DFT results

## HfZnIn (P6_3/mmc, hexagonal)
PBEsol results
lowest optical-branch frequency at the BZ center (negative for an imaginary mode): 42.61 1/cm
phonon-induced electrical resistivity parallel to the basal plane at 300 K: 47.94 micro-ohm cm
phonon resistivity ρph parallel to c at T = 300 K: 14.39 micro-ohm cm
electron-phonon coupling parameter: 0.295
300 K electron mean free path: 8.392 nm

## Ta4NbW (C2/m, monoclinic), under biaxial strain of -1.6% in the (010) plane
r2SCAN results
largest Nb–ligand distance in the first coordination shell: 2.822 Å
perpendicular strain ε⊥ along the (010) normal: 1.676 %